Computed values

- B2 RhAl (Pm-3m): r²SCAN unit-cell volume 26.40 Å³, number of formula units Z 1
- molybdenum trioxide (MoO$_{3}$) (C2/m): r2SCAN+rVV10 unit-cell volume 214.1 Å³, number of atoms in the cell 16, volume per atom 13.38 Å³
- FeAuO (Cm): r²SCAN unit-cell volume 338.6 Å³, number of formula units Z 8
- SnSi13 (R3m): r²SCAN unit-cell volume (hexagonal axes) 885.0 Å³, number of atoms in the cell 42, volume per atom 21.07 Å³
- Nb3Si (Pm-3m): PBE unit-cell volume 67.83 Å³, number of atoms in the cell 4
- MnRu2Ga (R-3m): HSE06 unit-cell volume (hexagonal axes) 160.6 Å³, number of atoms in the cell 12
- AgPd$_{2}$Ni (P4/mmm): r²SCAN unit-cell volume 58.48 Å³, number of atoms in the cell 4, volume per atom 14.62 Å³
- CdSn$_{5}$Te$_{6}$ (C2/m): PET-OMat-S (machine-learned potential) unit-cell volume 773.6 Å³, number of atoms in the cell 24, volume per atom 32.23 Å³
- titanium ditelluride (TiTe$_{2}$) (P6$_{3}$mc): rev-vdW-DF2 unit-cell volume (Z = 2) 162.0 Å³
- Sn$_{2}$Cu$_{3}$Au$_{3}$ (Pmmm): HSE06 unit-cell volume (8 atoms) 134.6 Å³
- Hg$_{2}$BaSb$_{2}$ (I4/mmm): PBEsol unit-cell volume (10 atoms) 299.1 Å³, volume per atom 29.91 Å³
- NiNb$_{2}$Si$_{2}$ (C2/m): HSE06 unit-cell volume (Z = 2) 140.1 Å³
- Ti$_{2}$HfS$_{6}$ (C2/m): HSE06+D3(BJ) unit-cell volume 343.1 Å³, number of atoms in the cell 18, volume per atom 19.06 Å³
- AuCsTe (R$\bar{3}$c): r2SCAN+rVV10 unit-cell volume (hexagonal axes, Z = 18) 2102 Å³
- ScY$_{2}$MgN (P4/mmm): SCAN+rVV10 unit-cell volume (5 atoms) 107.1 Å³
- MgIn2S4 (P-42m): vdW-DF unit-cell volume 191.0 Å³, number of formula units Z 1
- Ga$_{6}$Al$_{2}$TeS$_{5}$Se$_{2}$ (Cm): PET-OMAD-S+D3(BJ) (machine-learned potential) unit-cell volume 706.3 Å³, number of formula units Z 2
- Al$_{2}$InScN$_{4}$ (I$\bar{4}$): PBEsol unit-cell volume 199.3 Å³, number of atoms in the cell 16
- K2ReBr2Cl4 (I4/mmm): r2SCAN+rVV10 unit-cell volume (18 atoms) 490.3 Å³
- VGaLi$_{2}$O$_{4}$ (I$\bar{4}$): r²SCAN unit-cell volume 176.4 Å³, number of formula units Z 2, volume per atom 11.03 Å³
- Zr2Ga (I4/mcm): r²SCAN unit-cell volume 244.2 Å³, number of atoms in the cell 12
- Li3Fe2CoO6 (C2/m): PBE+U unit-cell volume (24 atoms) 215.8 Å³, volume per atom 8.990 Å³
- SrAg2Hg (Cmcm): PBE unit-cell volume (16 atoms) 405.8 Å³
- Ga$_{5}$CoTi (P4/mmm): r2SCAN+rVV10 unit-cell volume (7 atoms) 103.6 Å³, volume per atom 14.80 Å³